Calculated properties

Calculations on Y2C electride (R-3m) with HSE06 yield a net moment per formula unit of 0.17 μB.
With HSE06, we obtain for FeIr8 (I4/mmm) a net moment per formula unit of 1.63 μB.